DFT results

| Crystal | Symmetry | Theory | Remark | Result |
|---|---|---|---|---|
| CrRh3 | Pm-3m, #221 | GGA-PBEsol | - | unit cell volume (Z = 1) 52.26 Å³ |
| BiMnO3 | Pm-3m, #221 | AM05 | - | unit-cell volume 57.04 Å³; number of formula units Z 1 |
| Cu6SiZn3 | P2_1/m, #11 | r²SCAN | - | unit cell volume (20 atoms) 243.6 Å³; volume per atom 12.18 Å³ |
| TlNiO3 | Pnma | r²SCAN | - | unit cell volume (20 atoms) 212.2 Å³ |
| MoFeCoSi | F-43m | r²SCAN | - | cell volume V (16 atoms) 191.9 Å³ |
| MoO6TaV2 | R3, #146 | CHGNet 0.3.0 (machine-learned potential) | doubtful: it relaxed to a cell whose proportions differ from the given one's by over 8% | unit cell volume (hexagonal axes) 361.2 Å³; number of atoms in the cell 30 |
| Bi2Ca2ORa2 | I4/mmm, #139 | r2SCAN+rVV10 | - | unit cell volume (Z = 2) 456.5 Å³ |
| PbHgTe2 | P3m1 | GGA-PBE | - | volume of the conventional unit cell 169.5 Å³; number of atoms in the cell 4 |
| CuTe | F-43m, #216 | SevenNet-l3i5 (machine-learned potential) | - | unit cell volume 201.1 Å³; number of atoms in the cell 8 |
| SnGe3S2Se2 | Imm2 | rev-vdW-DF2 | - | unit cell volume 365.3 Å³; number of atoms in the cell 16; volume per atom 22.83 Å³ |
| Ru6Ta5W | Immm, #71 | HSE | - | unit cell volume 371.0 Å³; number of atoms in the cell 24 |
| Ge2W | I4/mmm, #139 | MS-B86bl | - | volume of the unit cell 89.78 Å³; number of formula units Z 2; volume per atom 14.96 Å³ |